Computed values

[TM] 3R β-CuCNS, point defect Sn_{Cu}, 1 of 8 replaced: net spin magnetization integrated over the cell = 1 μB
[PBEsol] orthorhombic CsCuS in Cmcm, orthorhombic, point defect V_{Cs}^0, 36 atoms per supercell (remark: doubtful: the moment doesn't fit the electron count, so bands are partly filled on this k-mesh): net spin magnetization integrated over the cell = 0.769 μB, max. atomic spin moment ms = 0.061 μB
[PBEsol] trigonal Na3Bi in P-3c1, trigonal, point defect Si_{Bi}, 1 of 6 replaced: net spin magnetization integrated over the cell = 0.920 μB
[PBEsol+D3(BJ)] monoclinic CsLiMgS2 in C2/m, monoclinic, point defect P_{S} (5-fold site), 1 of 12 replaced: net spin magnetization integrated over the cell = 1 μB, max. atomic spin moment ms = 0.392 μB
[PBEsol] PdSnSe4, point defect Cu_{Pd} in a sheet, 1 of 6 replaced (remark: doubtful: the moment doesn't fit the electron count, so bands are partly filled on this k-mesh): net spin magnetization integrated over the cell = 0.711 μB, max. atomic spin moment ms = 0.131 μB
[r2SCAN] stannite Cu2CdSiTe4, point defect Sc_{Cd}, 1 of 4 replaced (remark: doubtful: the moment doesn't fit the electron count, so bands are partly filled on this k-mesh): net spin magnetization integrated over the cell = 0.895 μB, max. atomic spin moment ms = 0.440 μB
[r2SCAN] palmierite-type Sr3V2O8, point defect Ce_{Sr} (6-fold site), 1 of 6 replaced (remark: doubtful: the cell isn't fully relaxed): net spin magnetization integrated over the cell = 2 μB, max. atomic spin moment ms = 1.092 μB
[PBEsol] pyrite-type PbO2, point defect Ir_{Pb}, 1 of 8 replaced (remark: doubtful: the moment doesn't fit the electron count, so bands are partly filled on this k-mesh): net spin magnetization integrated over the cell = 1.465 μB, max. atomic spin moment ms = 0.652 μB
[mBEEF] hexagonal TeO3 in P6322, hexagonal, point defect Nb_{Te}, 1 of 12 replaced: net spin magnetization integrated over the cell = 0.998 μB, max. atomic spin moment ms = 0.092 μB
[rVV10] GeI2 in P63mc, Ga substituting for Ge, 1 in 8 (remark: doubtful: the moment doesn't fit the electron count, so bands are partly filled on this k-mesh): net spin magnetization integrated over the cell = 0.556 μB, max. atomic spin moment ms = 0.144 μB
[HSE06] lacunar spinel Mo4GaS8 in F-43m, cubic, point defect Se_{S} (3-fold site), 12.5% Se doping: net spin magnetization integrated over the cell = 0.999 μB, max. atomic spin moment ms = 0.251 μB
[PBEsol] tetragonal HfCo4Al3 in P4/mmm, tetragonal, point defect Co_{Hf}^0, 32 atoms per supercell (remark: doubtful): net spin magnetization integrated over the cell = 5.666 μB